First-principles data

According to HSE06 hybrid DFT, CuC2NH2Br(11-1) surface [P-1, no. 2] (top layer Cu, then NH, from the bulk band edges) has a surface electron affinity (EA) of 3.7 eV.

At the r2SCAN meta-GGA level, AsBiCa2O6(110) surface [Cmc21, no. 36] (top layer O, then CaO, from the bulk band edges) shows a surface electron affinity (EA) of 1.8 eV.